Compound & Symmetry & Method & Result \\
\hline
Hf2 In3 Zn3 & Pmmm & r2SCAN meta-GGA & mean Bader effective charge Q_B of Hf 1.24 e; mean Bader effective charge Q_B of Zn -0.40 e; mean Bader effective charge Q_B of In -0.43 e \\
Hf3 Ir1 Si3 & C2/m & r2SCAN meta-GGA & mean Bader effective charge Q_B of Hf 1.48 e; mean Bader effective charge Q_B of Ir -2.05 e; mean Bader effective charge Q_B of Si -0.79 e \\
ScRuCuIn & Pmmm & r2SCAN meta-GGA & mean Bader effective charge Q_B of Sc 1.53 e; mean Bader effective charge Q_B of Ru -1.11 e; mean Bader effective charge Q_B of Cu -0.57 e; mean Bader effective charge Q_B of In 0.15 e \\
Bi1 F6 In1 Zn1 & P312 & r2SCAN meta-GGA & mean Bader effective charge Q_B of Bi 2.23 e; mean Bader effective charge Q_B of Zn 1.51 e; mean Bader effective charge Q_B of In 0.98 e; mean Bader effective charge Q_B of F -0.79 e \\